DFT (r2SCAN) gives CoRh2Zn [Fm-3m] an energy above hull of 17 meV/atom, a cohesive energy of 4.48 eV/atom, a states at Fermi level of 0.80 per eV per atom, an unenhanced Sommerfeld coefficient of 7.52 mJ/(mol K²) and a density of 10.4 g/cm³.
DFT (r2SCAN) predicts that SrIr2Al2 [I4/mmm] has an energy above hull of 82 meV/atom, a cohesive energy of 5.39 eV/atom, a states at Fermi level of 0.43 per eV per atom, an unenhanced Sommerfeld coefficient of 5.10 mJ/(mol K²), a density of 9.18 g/cm³ and a formation energy with spin-orbit coupling of -0.727 eV/atom.
DFT (r2SCAN) gives Gd3Mg3CuGa2 [P-62m] an energy above hull of 0.0 meV/atom, a cohesive energy of 3.40 eV/atom, a states at Fermi level of 0.40 per eV per atom, an unenhanced Sommerfeld coefficient of 8.55 mJ/(mol K²) and a density of 6.12 g/cm³.
DFT (r2SCAN) predicts that Au5Sb [Cmmm] has an energy above hull of 102 meV/atom, a cohesive energy of 3.19 eV/atom, a states at Fermi level of 0.32 per eV per atom, an unenhanced Sommerfeld coefficient of 4.56 mJ/(mol K²), a density of 16.3 g/cm³ and a formation energy with spin-orbit coupling of 0.100 eV/atom.
DFT (r2SCAN) gives YSc4Al2 [R-3m] an energy above hull of 49 meV/atom, a cohesive energy of 4.19 eV/atom, a states at Fermi level of 0.84 per eV per atom, an unenhanced Sommerfeld coefficient of 13.79 mJ/(mol K²) and a density of 3.36 g/cm³.
DFT (r2SCAN) predicts that FeCoP [P-62m] has an energy above hull of 15 meV/atom, a cohesive energy of 4.68 eV/atom, a states at Fermi level of 0.46 per eV per atom, an unenhanced Sommerfeld coefficient of 3.27 mJ/(mol K²) and a density of 7.50 g/cm³.
DFT (r2SCAN) predicts that NASICON-type TlZr2(PO4)3 has a vibrational entropy (50 K) of 49 J/(mol K), a vibrational entropy (100 K) of 121 J/(mol K), a vibrational entropy (200 K) of 252 J/(mol K), a vibrational entropy (298 K) of 360 J/(mol K), a vibrational entropy (600 K) of 605 J/(mol K) and a vibrational entropy (1000 K) of 814 J/(mol K).
r2SCAN+rVV10 gives KBaCrS4 [P21/m] an energy above hull of 95 meV/atom, a cohesive energy of 4.11 eV/atom, a states at Fermi level of 0.36 per eV per atom, an unenhanced Sommerfeld coefficient of 5.88 mJ/(mol K²) and a density of 3.20 g/cm³.
DFT (r2SCAN) predicts that YbGa [Pm-3m] has an energy above hull of 10 meV/atom, a cohesive energy of 3.04 eV/atom, a states at Fermi level of 0.82 per eV per atom, an unenhanced Sommerfeld coefficient of 3.88 mJ/(mol K²), a density of 8.93 g/cm³ and a formation energy with spin-orbit coupling of -0.628 eV/atom.
r2SCAN, quasi-harmonic to first order, at constant pressure, with the electrons' part, if any predicts that Mn6Ga2C [P4/mmm] has a heat capacity at constant pressure at 300 K by r2SCAN of 206.1 J/(mol K).
r2SCAN+rVV10 predicts that La4SiSb2 [I-42d] has an energy above hull of 7 meV/atom, a cohesive energy of 5.05 eV/atom, a states at Fermi level of 0.93 per eV per atom, an unenhanced Sommerfeld coefficient of 15.40 mJ/(mol K²), a density of 6.28 g/cm³ and a formation energy with spin-orbit coupling of -1.152 eV/atom.
DFT (r2SCAN) predicts that LaNiAl9 [P63/mmc] has an energy above hull of 17 meV/atom, a cohesive energy of 4.04 eV/atom, a states at Fermi level of 0.41 per eV per atom, an unenhanced Sommerfeld coefficient of 10.7 mJ/(mol K²) and a density of 3.78 g/cm³.